TlHf3S6 in P-3m1, trigonal was studied in phonons alone in r2SCAN, at 300 K, where its r2SCAN electron mean free path at 300 K equals 3.1 nm. Nb3Rh in Pm-3n, cubic was studied in phonons alone in r2SCAN, at 300 K, where its r2SCAN electron mean free path at 300 K equals 5.0 nm.